Crystal & Symmetry & Theory & Result \\
\hline
trigonal CaLaPuO$_6$ & P$\bar{3}$1c & r2SCAN & in-plane (ab) hole effective mass 6.9 m₀; effective hole mass along the crystallographic c axis 1.4 m₀ \\
TlUF5 & P21/c & r²SCAN+U & effective hole mass along the crystallographic c axis 8.8 m₀ \\
triclinic Co$_6$O$_5$F$_7$ & P1 & r²SCAN+U & m$_h$* (2° from c) 2.6 m₀; hole effective mass at 6° from the normal to the bc plane 6.6 m₀; hole effective mass m$_h$* at 10° from the b* axis 13 m₀ \\
C12H14CdCl4N2 & P21/c & r²SCAN+rVV10 & m$_h$* (10° from c) 12 m₀; hole effective mass at 10° from the normal to the bc plane 27 m₀; effective mass of holes in the b direction 45 m₀ \\